Simulation summary

Task: estimate the r²SCAN result for orthorhombic Ir2NbNi in Cmcm.
Answer: density of states within about 0.2 eV of the Fermi level 0.835 states/eV per atom

Q: What does HSE06 give for tetragonal HfP2Ru2Zr in P-4m2?
A: The density of states within about 0.2 eV of the Fermi level is 0.870 states/eV per atom.

Q: What does PBEsol give for the (100) tetragonal IrLaRhSb2 surface in P4/nmm (9.1 Å thin film)?
A: The density of states within about 0.2 eV of the Fermi level is 0.612 states/eV per atom.

Task: estimate the LDA result for ScHf2N in Cmmm (on the lattice of ScTi2N).
Answer: density of states within about 0.2 eV of the Fermi level 0.610 states/eV per atom and mean Fermi velocity 4.036 10⁵ m/s

Task: estimate the SOGGA11 result for Mo3P2 in P4/mbm.
Answer: density of states within about 0.2 eV of the Fermi level 0.790 states/eV per atom

Q: What does PBEsol give for trigonal AlNi4Ti2Zn in P-3m1 (-3.6% [1-100] uniaxial strain, lateral dimensions fixed)?
A: The density of states within about 0.2 eV of the Fermi level is 0.758 states/eV per atom, the energy relative to the unstrained cell is 14.80 meV/atom and the uniaxial stress, positive in tension is -10.71 GPa.

Task: estimate the r²SCAN result for trigonal CGe3Si2 in P3m1.
Answer: density of states within about 0.2 eV of the Fermi level 0.064 states/eV per atom

Task: estimate the PBEsol result for tetragonal PdRhTaZn in I-4m2.
Answer: density of states within about 0.2 eV of the Fermi level 0.408 states/eV per atom and mean Fermi velocity 2.576 10⁵ m/s

Task: estimate the LDA result for the (110) surface of RhNiCu4 in P4/mmm (3.6 Å film) (remark: doubtful).
Answer: density of states within about 0.2 eV of the Fermi level 1.089 states/eV per atom

Task: estimate the HSE06 result for orthorhombic BaYZn4 in Immm (using the CaYZn4 cell parameters).
Answer: density of states within about 0.2 eV of the Fermi level 0.619 states/eV per atom

Q: What does optB86b-vdW give for orthorhombic MnRu in Imma (using the VRu cell parameters)?
A: The density of states within about 0.2 eV of the Fermi level is 1.107 states/eV per atom, the mean Fermi velocity is 2.925 10⁵ m/s, the spin polarisation near the Fermi level is 35.67 % and the largest spin moment on one atom is 2.943 μB.

Task: estimate the LDA result for trigonal CoNiRuSi6 in P3m1.
Answer: density of states within about 0.2 eV of the Fermi level 0.363 states/eV per atom

Q: What does vdW-DF-cx give for trigonal Ge2Ir2LaMg in P-3m1?
A: The density of states within about 0.2 eV of the Fermi level is 0.499 states/eV per atom.

Task: estimate the LDA result for Heusler Co2MnGa in Fm-3m (+1.6% uniaxial strain along [110], other dimensions held).
Answer: density of states within about 0.2 eV of the Fermi level 0.610 states/eV per atom, mean Fermi velocity 1.821 10⁵ m/s, spin polarisation near the Fermi level 74.07 % and largest spin moment on one atom 2.610 μB
Experimentally, unstrained Co2MnGa (L21, Fm-3m) has an ordered moment of 3 μB (for Mn).

Task: estimate the r²SCAN result for orthorhombic OSc4Se3 in Cmmm (using the Sc4CSe3 cell parameters) (remark: doubtful: the average over energy may be far from the value at the Fermi level itself, and can even change the other way).
Answer: density of states within about 0.2 eV of the Fermi level 0.420 states/eV per atom

Task: estimate the r2SCAN+SOC result for the (110) cubic Au2MgSn surface in Fm-3m (9.5 Å thin film).
Answer: density of states within about 0.2 eV of the Fermi level 0.337 states/eV per atom

Q: What does PBEsol give for tetragonal In2Ta3Zr3 in I4mm (using the Ta3Nb3In2 cell parameters)?
A: The density of states within about 0.2 eV of the Fermi level is 0.732 states/eV per atom, the shear modulus (Hill average) is 68.85 GPa, the Young's modulus (Hill average) is 183.5 GPa, the elastic constant C11 is 310.8 GPa, the elastic constant C12 is 107.3 GPa and the elastic constant C13 is 149.1 GPa.

Q: What does HSE06 give for the (010) MoPt2-type Pt2W surface (5.9 Å thin film)?
A: The density of states within about 0.2 eV of the Fermi level is 0.821 states/eV per atom.

Task: estimate the r2SCAN+D3(BJ) result for the (100) tetragonal CaCuMg surface in P4/nmm (8.5 Å thin film).
Answer: density of states within about 0.2 eV of the Fermi level 0.521 states/eV per atom

Task: estimate the PBEsol result for L12 NbRu3 (-2.4% [110] uniaxial strain).
Answer: density of states within about 0.2 eV of the Fermi level 1.103 states/eV per atom, mean Fermi velocity 4.786 10⁵ m/s and uniaxial stress, positive in tension -9.537 GPa

Task: estimate the AM05 result for orthorhombic AsGa5Se4 in Immm.
Answer: density of states within about 0.2 eV of the Fermi level 0.294 states/eV per atom

Task: estimate the v2-sregTM result for orthorhombic HfRh5 in Cmmm (+1% (001) biaxial strain).
Answer: density of states within about 0.2 eV of the Fermi level 1.150 states/eV per atom

Q: What does N12 give for tetragonal C4Ti4Zr in I4/m?
A: The density of states within about 0.2 eV of the Fermi level is 0.299 states/eV per atom.

Q: What does PBEsol give for Cu3Au-type Pt3Sn?
A: The density of states within about 0.2 eV of the Fermi level is 0.306 states/eV per atom and the mean Fermi velocity is 3.082 10⁵ m/s.